Simulation summary

- triclinic Br1 Cl4 I3 N4 [P1̄, no. 2]: PET-OMat-S+D3(BJ) (machine-learned potential) G_VRH 2.71 GPa, modulus of elasticity (Hill average) 6.89 GPa, highest Γ-point phonon frequency of the simulation cell 2423 cm-1, ΔH_mix relative to NBrCl (P1̄) and NICl (P1̄) 0.860 meV/atom, Poisson's ratio (Voigt–Reuss–Hill average) 0.273
- Co4Pd5 [I4/mmm]: MACE-MPA-0 (machine-learned potential) G_VRH 69.74 GPa, modulus of elasticity (Hill average) 184.5 GPa, C11 271.4 GPa, C12 87.14 GPa, C13 156.4 GPa, C33 223.1 GPa
- tetragonal Ge3 Nb2 [I4/mmm, no. 139]: PET-OMat-S (machine-learned potential) G_VRH 60.75 GPa, modulus of elasticity (Hill average) 158.1 GPa, C11 178.6 GPa, C12 101.5 GPa, C13 102.2 GPa, C33 235.2 GPa
- Al5P3Sb2 [R3m]: PET-MAD-S 1.6 (machine-learned potential) G_VRH 37.09 GPa, modulus of elasticity (Hill average) 93.78 GPa, C11 118.2 GPa, C12 41.67 GPa, C13 34.74 GPa, C33 138.6 GPa
- tetragonal Cu2 Si2 U1 [I4/mmm, no. 139]: PET-OMat-S (machine-learned potential) G_VRH 68.26 GPa, modulus of elasticity (Hill average) 172.2 GPa, C11 190.3 GPa, C12 67.65 GPa, C13 95.28 GPa, C33 190.6 GPa
- tetragonal As4 Be1 Mg1 Sn2 [I4̄2m, no. 121]: PET-OMAD-S (machine-learned potential) G_VRH 26.79 GPa, modulus of elasticity (Hill average) 69.28 GPa, C11 84.51 GPa, C12 45.22 GPa, C13 43.78 GPa, C33 70.31 GPa
- tetragonal Br1 I1 Li2 [P4/mmm, no. 123]: PBEsol+D3 G_VRH 20.68 GPa, modulus of elasticity (Hill average) 50.40 GPa, C11 56.75 GPa, C12 17.65 GPa, C13 13.72 GPa
- tetragonal Ca1 Ga2 Te4 [P4̄2m, no. 111]: PET-OMat-S (machine-learned potential) G_VRH 3.64 GPa, modulus of elasticity (Hill average) 10.40 GPa, C11 33.39 GPa, C12 28.47 GPa, C13 16.31 GPa, C33 29.60 GPa